Calculated properties

We ran PBE on Al2In2PAs2Sb [Pmm2] and found that its cell volume V is 216.8 Å³ and its number of formula units Z is 1.
We ran BEEF-vdW on Hf₃Pb [Pm3̄m, No. 221] and found that its cell volume V (Z = 1) is 90.16 Å³.
We ran r2SCAN+D3(BJ)-ATM on Hf₂ZrTe₃S₂Se [Cm, No. 8] and found that its cell volume V (18 atoms) is 507.7 Å³ and its volume per atom is 28.21 Å³.
We ran PBEsol on Mg8Si3Ge [Pm-3m] and found that its cell volume V is 253.8 Å³ and its number of atoms in the cell is 12.